Calculated properties

Ba(SCN)Cl (space group P21/m), at 300 K | r2SCAN | ω at 50% κ_ph accumulation: 36 cm⁻¹
YAuSe2 (space group P-421m) | r2SCAN | E_hull: 93 meV atom⁻¹ | E_coh: 4.46 eV per atom | mass per unit volume: 7.64 g/cm^3 | spin-orbit-corrected formation energy per atom: -1.305 eV per atom
ClMoO4Yb (space group P-1) | r2SCAN | C24: -0.7 GPa | C25: 5.0 GPa | C26: -15.9 GPa | C34: -3.5 GPa | C35: 2.8 GPa | C36: 11.7 GPa
Te4Ti2V (space group Cm) | r2SCAN | tellurium 5p occupation number per atom: 4.5 | mean energy of the filled tellurium 5p states measured from the valence band edge: -3.37 eV
AsGa5PSb3 (space group Imm2), at 1 GPa | r2SCAN | calculated electronic band gap: 0.6 eV
Al2BaO6Ti (space group C2/c) | HSE06 | calculated direct band gap: 5.83 eV | calculated SOC-corrected band gap: 5.83 eV
Au2Nb2Ti (space group I4/mmm) | PBEsol | density of states within about 0.2 eV of the Fermi energy: 0.923 states/eV per atom | isotropic shear modulus μ (Hill approximation): 46.62 GPa | Young's modulus (Voigt–Reuss–Hill average): 128.8 GPa | C11: 202.6 GPa | C12: 177.6 GPa | C13: 153.7 GPa
Al2BaS4 (space group I422) | LDA | electron effective mass m*: 0.58 m0